Calculated properties

Q: What does Boltzmann equation in r2SCAN+U give for In3VO6 (space group Ia-3) (temperature: 300) (remark: without scattering by spins)?
A: The mean lattice thermal conductivity at 300 K by the Boltzmann equation in r2SCAN+U is 2.06 W/(m K), the lattice thermal conductivity in its worst direction at 300 K by the Boltzmann equation in r2SCAN+U is 2.06 W/(m K) and the ratio of the best direction's lattice thermal conductivity to the worst's at 300 K by the Boltzmann equation in r2SCAN+U is 1.00.